DFT results

LiBaSb [P63/mmc]
functional: r2SCAN + spin-orbit coupling
remark: The undoped crystal's own electrons and holes change the coefficient by 10 μV/K or more up to 10¹⁸ per cm³ at 900 K, and the second set's often at heavier doping and lower temperature too. Those values hang on the gap, and on giving electrons and holes the same relaxation time. r2SCAN usually makes a gap too narrow. HSE06 gives these bands a gap of 1.04 eV
undoped electrical conductivity over relaxation time at 600 K: 0.0012 ×10¹⁸ per Ω m s
undoped electrical conductivity over relaxation time at 900 K: 0.039 ×10¹⁸ per Ω m s

Ag2 Ba1 S1 Se3 Sn1 [P1]
functional: r2SCAN + spin-orbit coupling
remark: The undoped crystal's own electrons and holes change the coefficient by 10 μV/K or more up to 10¹⁸ per cm³ at 600 K and up to 10¹⁹ at 900 K, and the second set's often at heavier doping and lower temperature too. Those values hang on the gap, and on giving electrons and holes the same relaxation time. r2SCAN usually makes a gap too narrow. HSE06 gives these bands a gap of 0.98 eV
relaxation-time-normalized conductivity at 300 K (undoped, third-highest principal value): 2.6e-05 ×10¹⁸ per Ω m s
relaxation-time-normalized conductivity at 600 K (undoped, third-highest principal value): 0.010 ×10¹⁸ per Ω m s
relaxation-time-normalized conductivity at 900 K (undoped, third-highest principal value): 0.096 ×10¹⁸ per Ω m s